First-principles data

* intermetallic CoRu3 [P-6m2]: DFT (r2SCAN) constant-volume heat capacity at 50 K 16.0 J/(mol K), constant-volume heat capacity at 100 K 54.8 J/(mol K), constant-volume heat capacity at 200 K 84.4 J/(mol K), constant-volume heat capacity at 298 K 92.4 J/(mol K), constant-volume heat capacity at 600 K 98.0 J/(mol K), constant-volume heat capacity at 1000 K 99.2 J/(mol K)
* BaSrGeO4 [P212121]: DFT (r2SCAN) constant-volume heat capacity at 50 K 38.5 J/(mol K), constant-volume heat capacity at 100 K 81.2 J/(mol K), constant-volume heat capacity at 200 K 121.8 J/(mol K), constant-volume heat capacity at 298 K 142.1 J/(mol K), constant-volume heat capacity at 600 K 163.8 J/(mol K), constant-volume heat capacity at 1000 K 170.1 J/(mol K)
* strontium calcium manganese oxide Sr4Ca3MnO8 [R-3m]: r2SCAN+U constant-volume heat capacity at 50 K 62 J/(mol K), constant-volume heat capacity at 100 K 173 J/(mol K), constant-volume heat capacity at 200 K 302 J/(mol K), constant-volume heat capacity at 298 K 349 J/(mol K), constant-volume heat capacity at 600 K 386 J/(mol K), constant-volume heat capacity at 1000 K 394 J/(mol K)
* intermetallic Pd3Cu [Pm-3m]: DFT (r2SCAN) constant-volume heat capacity at 50 K 30.8 J/(mol K), constant-volume heat capacity at 100 K 68.4 J/(mol K), constant-volume heat capacity at 200 K 90.0 J/(mol K), constant-volume heat capacity at 298 K 95.2 J/(mol K), constant-volume heat capacity at 600 K 98.8 J/(mol K), constant-volume heat capacity at 1000 K 99.2 J/(mol K)
* SrVHO2 [P4/mmm]: DFT (r2SCAN) constant-volume heat capacity at 50 K 12.5 J/(mol K), constant-volume heat capacity at 100 K 38.0 J/(mol K), constant-volume heat capacity at 200 K 70.5 J/(mol K), constant-volume heat capacity at 298 K 88.0 J/(mol K), constant-volume heat capacity at 600 K 109.5 J/(mol K), constant-volume heat capacity at 1000 K 118.0 J/(mol K)
* zinc titanium oxide Zn3Ti2O7 [Cmc21]: DFT (r2SCAN) constant-volume heat capacity at 50 K 37 J/(mol K), constant-volume heat capacity at 100 K 97 J/(mol K), constant-volume heat capacity at 200 K 187 J/(mol K), constant-volume heat capacity at 298 K 234 J/(mol K), constant-volume heat capacity at 600 K 280 J/(mol K), constant-volume heat capacity at 1000 K 292 J/(mol K)
* Cr2WF8 [P-1]: r2SCAN+U constant-volume heat capacity at 50 K 50 J/(mol K), constant-volume heat capacity at 100 K 119 J/(mol K), constant-volume heat capacity at 200 K 198 J/(mol K), constant-volume heat capacity at 298 K 231 J/(mol K), constant-volume heat capacity at 600 K 262 J/(mol K), constant-volume heat capacity at 1000 K 270 J/(mol K)
* orthorhombic gadolinium scandium oxide (GdScO3): DFT (r2SCAN) constant-volume heat capacity at 50 K 16.0 J/(mol K), constant-volume heat capacity at 100 K 40.5 J/(mol K), constant-volume heat capacity at 200 K 80.0 J/(mol K), constant-volume heat capacity at 298 K 99.5 J/(mol K), constant-volume heat capacity at 600 K 117.5 J/(mol K), constant-volume heat capacity at 1000 K 122.0 J/(mol K)
* ruthenium bismuth iodide RuBi4I2 [I4/m]: r2SCAN+rVV10 constant-volume heat capacity at 50 K 107.1 J/(mol K), constant-volume heat capacity at 100 K 147.7 J/(mol K), constant-volume heat capacity at 200 K 166.6 J/(mol K), constant-volume heat capacity at 298 K 170.8 J/(mol K), constant-volume heat capacity at 600 K 173.6 J/(mol K), constant-volume heat capacity at 1000 K 174.3 J/(mol K)
* intermetallic LaGa2Al2 [I4/mmm]: DFT (r2SCAN) constant-volume heat capacity at 50 K 36.5 J/(mol K), constant-volume heat capacity at 100 K 78.0 J/(mol K), constant-volume heat capacity at 200 K 108.5 J/(mol K), constant-volume heat capacity at 298 K 117.0 J/(mol K), constant-volume heat capacity at 600 K 122.5 J/(mol K), constant-volume heat capacity at 1000 K 124.0 J/(mol K)
* ordered Mg0.25Hg0.25Cd0.5S [I-42m]: r2SCAN+rVV10 constant-volume heat capacity at 50 K 16.4 J/(mol K), constant-volume heat capacity at 100 K 28.6 J/(mol K), constant-volume heat capacity at 200 K 41.4 J/(mol K), constant-volume heat capacity at 298 K 45.6 J/(mol K), constant-volume heat capacity at 600 K 48.8 J/(mol K), constant-volume heat capacity at 1000 K 49.4 J/(mol K)
* Ba2Mn(PO4)2 [P21/c]: r2SCAN+U constant-volume heat capacity at 50 K 61 J/(mol K), constant-volume heat capacity at 100 K 122 J/(mol K), constant-volume heat capacity at 200 K 190 J/(mol K), constant-volume heat capacity at 298 K 230 J/(mol K), constant-volume heat capacity at 600 K 287 J/(mol K), constant-volume heat capacity at 1000 K 309 J/(mol K)